| formula | symmetry | case | functional | remark | result |
|---|---|---|---|---|---|
| La₉In₃O₂ | P3̄m1 | - | DFT (r2SCAN) | - | magnetic moment 0.00 μ_B/atom |
| Na₃Sr₂PaSe₆ | C2/m | - | r²SCAN+rVV10 shifted to the HSE06 gap | - | n (λ = 589 nm, E nearly ⊥ ab) 2.35; refractive index along the b axis at 589 nm 2.40; refractive index at 589 nm in a direction 4° from the a axis 2.41 |
| α-Sr₂GeN₂ | - | - | hybrid DFT (HSE06) | - | calculated lowest direct bandgap 0.33 eV; bandgap calculated with spin–orbit coupling (SOC) 0.32 eV; calculated E_g^dir (with SOC) 0.32 eV |
| Na₂Sr₃PaS₆ | C2/m | - | r²SCAN+rVV10 | - | shortest Pa–S distance 2.76 Å; shortest Na–S distance 2.93 Å; shortest Sr–S distance 2.93 Å |
| ZrSeHI | - | sheet, two layers, turned 180°, Se over I | DFT (LDA) | doubtful | E_vac − E_CBM 2.78 eV |
| Pd9AgSb2 | P4/mmm | - | DFT (r2SCAN) | - | CIELAB lightness L* 85; CIE a* -1; colour coordinate b* 2; CIE 1976 a,b chroma 3 |
| La₃Zn₂Ge₄ | C2/m | - | DFT (r2SCAN) | - | EFG tensor eigenvalue V_zz for Zn 1.55 ×10²¹ V/m²; η of the EFG at Zn 0.63; unsigned quadrupole coupling constant (QCC) of Zn 4.56 MHz; highest Zn NQR frequency 1.28 MHz |
| amorphous 63.2ZnO–31.6SnO₂–5.3In₂O₃ (mol%) | - | - | r²SCAN with HSE06's shift | a learned potential made the glass | index of refraction at 633 nm 2.080 |
| InGa₂As₃ | Cc | temp. 300 K | r²SCAN+rVV10 | - | κ_ph ∥ a 18 W/(m·K); b-direction phonon thermal conductivity k_ph 16 W/(m·K); phonon thermal conductivity parallel to c 17 W/(m·K) |
| C₈H₁₁Cl₂CuN₂ | P1̄ | - | r²SCAN+rVV10 | - | G-modulus 8.4 GPa; E-modulus 21.7 GPa; Poisson coefficient 0.30; theoretical density 1.88 g/cm^3; bulk modulus 16.7 GPa; universal anisotropy 1.7 |
| InAl₄AsSb₄ | R3m | in the unit cell of GaAl₄AsSb₄ | DFT (r2SCAN) | - | minimum optical phonon frequency ω_min at the Γ point (imaginary modes negative) 34.68 1/cm |
| AgCuAl₂O₄ | P6̄m2 | H interstitial defect (Hᵢ) | r²SCAN with HSE06 band edges | - | Franck–Condon relaxation energy on hole trapping by the 0 charge state 0.32 eV; ⟨ħω⟩ (h⁺ capture, initial q = 0) 87 meV; lower bound on the HR factor for hole capture at charge 0 3.7 |